r²SCAN predicts that CuZnSn (F-43m, No. 216) has a colour CIELAB (L*) of 80, a colour CIELAB (a*) of -6, a colour CIELAB (b*) of -17 and a colour CIELAB (C*) of 18. r²SCAN + SOC gives n-type carriers in double perovskite LiBa2ReO6 a highest power factor over relaxation time (300 K) of 13 ×10¹⁰ W/(m K² s), a highest power factor over relaxation time (600 K) of 30 ×10¹⁰ W/(m K² s) and a highest power factor over relaxation time (900 K) of 37 ×10¹⁰ W/(m K² s). HSE gives the C-Cl pair (C_Al–Cl_O) in α-aluminum(III) oxide (R-3c, No. 167) (remark: C_Al–Cl_O(-2) can rearrange into a lower defect; C_Al–Cl_O(-2) has rearranged away from the named sites; C_Al–Cl_O can rearrange into a lower defect) a net spin moment (charge -2) of 0 μB. AM05 gives Mg2CdS2Se (Cmc21, No. 36) a hole mass (harmonic mean over directions) of 0.621 m_e. r²SCAN gives La5B4N9 (Pbcm, No. 57) an electron mass (along b) of 0.96 m_e, an electron mass (along c) of 1.6 m_e and an electron mass (along a) of 1.9 m_e. r²SCAN+rVV10 predicts that the TiSi2 (010) [Cmcm]/Ba2ZnBi2 (010) interface has a shortest distance across of 3.32 Å. r²SCAN gives Ba3Ag4Sn2 (C2/m, No. 12) a nearest neighbours (Ag–Sn) of 2.74 Å and a nearest neighbours (Ba–Ag) of 3.56 Å. r²SCAN predicts that neutral antisite Ag on the Pd sublattice (13-fold site) in Pd6Ag2Ge (P-62m, No. 189) (27-atom supercell, elemental reference states) has a defect formation energy of 0.0 eV. r²SCAN+rVV10 predicts that Ge4Te3Se (R3m) has a lattice thermal conductivity along a at 300 K by the Boltzmann equation in r2SCAN of 2.52 W/(m K), a lattice thermal conductivity along b at 300 K by the Boltzmann equation in r2SCAN of 2.52 W/(m K), a lattice thermal conductivity along c at 300 K by the Boltzmann equation in r2SCAN of 1.97 W/(m K), a free path beyond which half of the heat is carried at 300 K by the Boltzmann equation in r2SCAN of 8.8 nm, a mean lattice thermal conductivity with one isotope of each element at 300 K by the Boltzmann equation in r2SCAN of 2.38 W/(m K) and a share of the heat-carrying phonons' scattering that is by four-phonon collisions at 300 K by the Boltzmann equation in r2SCAN of 11.0 %. r²SCAN predicts that Sr2InGaO5 (Cmc21) (at 300 K) has a frequency below which heat is carried (50%) of 65 cm-1 and a frequency below which heat is carried (90%) of 184 cm-1. r²SCAN predicts that Sr3CaZn2 (P4mm, No. 99) has an elastic constant (C11) of 46.3 GPa, an elastic constant (C12) of 8.1 GPa, an elastic constant (C13) of 11.2 GPa, an elastic constant (C33) of 37.1 GPa, an elastic constant (C44) of 12.4 GPa and an elastic constant (C66) of 15.6 GPa. r²SCAN+U predicts that Fr2VOF4·H2O (C2/c) has a mean spins with what they induce (V) of 1 μB. HSE predicts that a Tl dopant on a Hg site in Ag2HgGeTe4 (I-4, No. 82) (1 of 4 replaced) (remark: doubtful: it includes the strain energy of another functional's geometry) has a substitution energy of 0.8 eV. r²SCAN + SOC predicts that valence-band holes in Ti2TlC MAX phase (remark: The undoped crystal's own electrons and holes change the coefficient by 10 μV/K or more up to 10²¹ per cm³ at 300 K, up to 10²¹ at 600 K and up to 10²¹ at 900 K, and the second set's often at heavier doping and lower temperature too. Those values hang on the overlap, and on giving electrons and holes the same relaxation time. r2SCAN can close a real gap. HSE06 gives these bands no gap) has a Seebeck coefficient at 900 K (doping 1e+18 per cm³) of 29 μV/K, a Seebeck coefficient at 900 K (doping 1e+19 per cm³) of 29 μV/K, a Seebeck coefficient at 900 K (doping 1e+20 per cm³) of 29 μV/K and a Seebeck coefficient at 900 K (doping 1e+21 per cm³) of 29 μV/K. r²SCAN + SOC predicts that valence-band holes in zinc blende indium monophosphide has a Seebeck coefficient at 600 K (doping 1e+18 per cm³) of 627 μV/K, a Seebeck coefficient at 600 K (doping 1e+19 per cm³) of 430 μV/K, a Seebeck coefficient at 600 K (doping 1e+20 per cm³) of 240 μV/K and a Seebeck coefficient at 600 K (doping 1e+21 per cm³) of 88 μV/K. GGA-PBEsol predicts that MoRuHg (I4mm, No. 107) (keeping the MoRuAu lattice) has a density of states within about 0.2 eV of the Fermi level of 0.626 states/eV per atom and a mean Fermi velocity of 3.238 10⁵ m/s.